DFT results

* Nb₂Al in P4₂/mnm, No. 136, point defect V_Al⁰, Wyckoff 2a, (x, y, z) = (0, 0, 0), Al-rich chemical potentials: r²SCAN E_form 3.59 eV
* tristrontium dibismuthide in P3̄m1, No. 164: GGA-PBEsol (remark: without LO-TO splitting) highest-frequency Γ mode without LO–TO splitting 119 cm⁻¹